DFT results

Mn2 Si5 Ti4 (Ibam) was studied in DFT-r2SCAN, where its energy above the ground-state hull equals 14 meV/atom, its cohesive energy of the solid equals 5.08 eV atom⁻¹, its density of states at the Fermi level equals 0.36 per eV per atom, its bare electronic specific heat coefficient γ equals 9.5 mJ/(mol K²) and its theoretical density equals 4.84 g/cm³.
Within PBEsol+DMFT, hexagonal Fe3Ge is found to have a Sommerfeld coefficient of 100.00 mJ/(mol K²).
Within r2SCAN+rVV10, amorphous Ge50Si11Te39 (remark: a learned potential made the glass) is found to have a vibrational entropy at 300 K of 4.83 k_B per atom and a phonon zero-point energy of 27.7 meV/atom.
Within PBEsol+DMFT, Cr2 Hf3 Ir2 Ti1 (I4mm) is found to have a Sommerfeld coefficient of 24.632 mJ/(mol K²).